Calculated properties

RbSnSeS2 in P-1 by r2SCAN+rVV10 -> splitting of the top two valence bands 0.52 eV
amorphous Hf0.7Al0.3O1.85 on Si by r²SCAN (remark: a learned potential made the glass; this method failed its lab check) -> gate dielectric density 7.587 g/cm3, electronic contribution to the insulator's dielectric constant 3.760
TbCu4Al8 in I4/mmm by r²SCAN -> electron-phonon coupling strength 0.25, percentage of the electron-phonon coupling constant λ from the three lowest branches 20 %, critical temperature for superconductivity with the 4f electrons treated as nonmagnetic 0.00 K, Tc (anisotropic gap, no 4f moments) 0.00 K, phonon-enhanced Sommerfeld coefficient 9.3 mJ/(K² mol of formula units), N(EF) for both spins 0.24 per eV per atom
HfZr2Al in P4/mmm by r²SCAN -> Drude plasma frequency 4.61 eV, rms Fermi velocity ⟨v_F²⟩^(1/2) 4.26 ×10⁵ m/s, figure of merit ρ0λ 10.7 ×10⁻¹⁶ Ω m², plasma frequency along the direction where it is lowest 4.18 eV, largest principal plasma frequency 4.82 eV, electrical resistivity times electron mean free path (ρ·λ) for transport along the best axis 9.17 ×10⁻¹⁶ Ω m²
Sr2PdZn7 in P-4m2 by r²SCAN -> B0 60 GPa
ordered La4PtSeTe1.5S0.5 in C2/m by r²SCAN -> density 7.031 g/cm3, average nearest-neighbor distance 3.035 angstrom, cell length a 12.45 angstrom, lattice constant b 12.65 angstrom, c 8.648 angstrom, lattice angle β of the conventional cell 134.0 deg
TaOs2In in Fm-3m by r²SCAN -> density 17.36 g/cm3, average nearest-neighbor distance 2.759 angstrom, cell length a 6.371 angstrom, average distance from the Os site to its 8 nearest neighbors 2.759 angstrom
K2NaGaO3 in Cmme by r²SCAN -> nearest-neighbour bond length d(Ga–O) 1.83 angstrom, nearest-neighbour bond length d(Na–O) 2.30 angstrom, nearest-neighbour bond length d(K–O) 2.75 angstrom
LiCu2AsS4 in I-42m by r²SCAN -> phonon free energy Fph(50 K) 40 meV/atom, phonon free energy Fph(100 K) 37 meV/atom, phonon free energy Fph(200 K) 21 meV/atom, phonon free energy Fph(298 K) -4 meV/atom, phonon free energy Fph(600 K) -124 meV/atom, phonon free energy Fph(1000 K) -341 meV/atom
Rb2AlNp3O12 in C2/m by r2SCAN+U -> computed smallest direct gap 1.45 eV, computed band gap including spin-orbit coupling 1.05 eV
NaPd3H in Amm2 by r²SCAN -> rms Fermi velocity 5.44 10⁵ m/s, intraband plasma frequency for a-axis polarisation 6.26 eV, plasma frequency along the b axis 3.36 eV, c-axis plasma frequency 3.43 eV
Li7TaO6 in R3, Ni_Li defect, 9b (0.02, 0.73, 0.56) by r2SCAN with HSE06 band edges -> (-/0) level relative to the valence band maximum 4.45 eV, (-/0) level's depth below the conduction band minimum 1.65 eV
Ca3Ga2Sn2 in C2/m by r²SCAN -> Drude plasma frequency 3.20 eV, rms Fermi velocity ⟨v_F²⟩^(1/2) 5.94 ×10⁵ m/s, figure of merit ρ0λ 29.9 ×10⁻¹⁶ Ω m², plasma frequency along the direction where it is lowest 2.08 eV, largest principal plasma frequency 4.15 eV, electrical resistivity times electron mean free path (ρ·λ) for transport along the best axis 19.4 ×10⁻¹⁶ Ω m²
Bi6SnSe10 in R-3m by r2SCAN+rVV10 -> rms vibrational amplitude of bismuth along a single axis at T = 298 K 0.113 angstrom, rms vibrational amplitude of tin along a single axis at T = 298 K 0.121 angstrom, rms vibrational amplitude of selenium along a single axis at T = 298 K 0.105 angstrom
Ba6Mg7H26 in Immm, conduction electrons by r2SCAN with spin–orbit coupling -> Seebeck coefficient S at T = 300 K and doping concentration 1e+18 cm⁻³ -564 μV/K, Seebeck coefficient S at T = 300 K and doping concentration 1e+19 cm⁻³ -367 μV/K, Seebeck coefficient S at T = 300 K and doping concentration 1e+20 cm⁻³ -176 μV/K
larnite (dicalcium silicate), (010) face, terminated by half a plane of Ca2O2, with CaO2, Si, 2 O, Si, CaO2 and Ca2O2 beneath, from the bulk band edges by r²SCAN -> CBM depth below vacuum -0.61 eV
Sc2V3Ge4 in Pnma by r²SCAN -> n(Ge 4p) per atom summed over filled states 3.1, band center ε_4p − EF of occupied Ge states -3.23 eV
RuO2 in Pa-3, Se substituting for Ru, 6.25% Se by r²SCAN -> cell length a 4.850 angstrom, ⟨d⟩ from the doped site to its 6 NNs 2.052 angstrom, relative change in volume per atom 0.762 %
HfSn3Zr4N2 in Fmmm by HSE03 -> computed VBM–CBM gap 0.00 eV
La5IrGe2N in Cmc21 by r²SCAN -> net spin moment with SOC 0.58 μB per formula unit
HgCd4Se2Te3 in R3m by HSE -> cell volume per atom 32.8 Å³ per atom
CsNaPH in P3m1 by r2SCAN+rVV10 -> mean onsite force constant of the cesium atoms 27 N/m, mean onsite force constant of the sodium atoms 32 N/m, mean onsite force constant of the phosphorus atoms 135 N/m, mean onsite force constant of the hydrogen atoms 103 N/m
C12H10Cl2N2O4Pd in P-1 by r2SCAN+rVV10 -> B/G 1.99, longitudinal sound velocity vL 3.87 km s⁻¹, transverse acoustic velocity 2.12 km s⁻¹, mean acoustic wave velocity 2.37 km s⁻¹, θ_Debye 321 K, minimum phonon thermal conductivity 0.94 W/mK
ZrBe4C3 in R-3m by r²SCAN -> magnetic moment per atom 0.00 Bohr magnetons per atom
GST124 in R3m, Ga_Ge defect, in the growth regime where the defect forms most readily by r2SCAN+rVV10 with HSE06 band edges (remark: further charges may be stable) -> E_form at the VBM (q = +1) 0.46 eV, E_form at the VBM (q = 0) 0.53 eV, E_form at the VBM (q = -1) 0.53 eV
ordered W0.5Mo0.5S1.25Te0.75 in P3m1, Sc_W defect (next to 6 S), sublattice concentration 1/6 by r2SCAN+rVV10 -> cell length a 3.350 angstrom, c 25.73 angstrom, ⟨d⟩ from the doped site to its 6 NNs 2.571 angstrom, relative change in volume per atom 1.411 %
ordered Mg1.5Zn0.5Ga in Ibam by r²SCAN -> partial DOS of Zn 3d states at EF per eV and Zn atom 0.012, partial DOS of Ga 4s states at EF per eV and Ga atom 0.041, partial DOS of Ga 4p states at EF per eV and Ga atom 0.63
CaNiAuSi2 in I-4m2 by r²SCAN -> magnitude of CQ(Ni) 0.681 MHz, highest-frequency Ni NQR line 0.341 MHz
MgNiSi in Pnma, (100) face, NM calculation by r²SCAN -> surface energy σ 1.36 J m⁻²
C6H12O4·H2O in C2 by r2SCAN+rVV10 -> energy above the convex hull 123 meV/atom, atomization energy per atom 4.30 eV per atom, density 1.48 g/cm3
HfSnO4 in Cmmm, temperature: 300, grain: 20 by Boltzmann equation in PET-MAD, on a structure that the potential relaxed and DFT didn't -> κC/(κP + κC) at 300 K (phonon BTE, ML potential) 1.00 %, fraction of the scattering of heat-carrying phonons arising from four-phonon (4ph) processes at 300 K in a Boltzmann transport calculation with a machine learning interatomic potential (MLIP) 4.0 %, phonon MFP at 50% of cumulative κL at 300 K from the Boltzmann transport equation with an MLIP 69.9 nm, a-axis lattice thermal conductivity at 300 K (BTE, machine-learned potential) 24.69 W/mK, lattice thermal conductivity κb at 300 K from BTE calculations with an ML potential 26.56 W/mK, c-axis κ_lat at 300 K from Boltzmann transport with a machine-learned force field 44.49 W/mK
matlockite-type BaBrF in P4/nmm by r2SCAN+rVV10 -> centroid of the Ba-projected phonon DOS 100 cm⁻¹, centroid of the Br-projected phonon DOS 95 cm⁻¹, centroid of the F-projected phonon DOS 227 cm⁻¹